DFT results

Compound; Symmetry; Case; Theory; Remark; Result
rubidium scandium oxide Rb2Sc4O7; P-31m; -; r²SCAN; -; "m_e* (∥ ab) 1.9 m0; m_e* along c 1.0 m0"
Zr-Rh-Al compound Zr6Rh7Al16; Fm-3m; (110) slab, terminated by Zr2Rh3Al8 over 2 Al; r²SCAN; -; work function φ 4.45 eV
manganese gallium nitride (Mn3GaN); P4/mmm; -; MACE-MPA-0 (machine-learned potential); not the ground state; Γ-point frequency of the computational cell's topmost phonon branch 574.3 cm-1
cubic barium fluoride; Fm-3m; Ba-site Na (Na_Ba); r2SCAN with HSE06 band edges; further charges may be stable; "number of unpaired electrons per defect of charge 0 1; number of unpaired electrons per defect of charge -1 0.00"
Y3NTe3; P2_1/c; p-type carriers; r2SCAN + spin-orbit coupling; -; "thermopower S with 1e+18 carriers/cm³ at 600 K 488 uV/K; thermopower S with 1e+19 carriers/cm³ at 600 K 294 uV/K; thermopower S with 1e+20 carriers/cm³ at 600 K 129 uV/K; thermopower S with 1e+21 carriers/cm³ at 600 K 48 uV/K"
tantalum nickel arsenide TaNiAs2; Pnma; -; r²SCAN; -; average imaginary part of the interband relative permittivity (800–2500 nm) 37
Ba3In2O5F2; I4/mmm; p-type carriers; r2SCAN + spin-orbit coupling; -; "maximum PF/τ at 300 K 10 ×10¹⁰ W/(m K² s); maximum PF/τ at 600 K 19 ×10¹⁰ W/(m K² s); maximum PF/τ at 900 K 27 ×10¹⁰ W/(m K² s)"
ML PdSe2/Cu (111); -; -; r2SCAN+rVV10 with HSE06 band edges; "the sheet didn't stay whole; this method failed a lab check: a barrier's change between two contacts, against spectra"; "electron Schottky barrier 0.907 eV; hole Schottky barrier 1.34 eV"